DFT results

## Lu5Y3O12 (lutetium yttrium oxide) (I212121), at a temperature of 600 K
r2SCAN results
median phonon MFP for thermal transport: 63 nm
κ-weighted median phonon speed: 2.8 km/s
median relaxation time τ of the heat carriers: 19 ps